We ran r2SCAN+rVV10 on GdHBrF [R-3m] and found that its total magnetic moment per atom is 0.00 μB per atom.
When GdNiBC [P4/nmm] is calculated with r²SCAN, the total magnetic moment per atom is 1.76 μB per atom.
We ran PBEsol+SOC on Mn2FeZn [P4/mmm] and found that its total magnetic moment per atom is 1.53 μB per atom.
We ran SOGGA on Ti2Fe3S4 [Cm] and found that its total magnetic moment per atom is 0.62 μB per atom.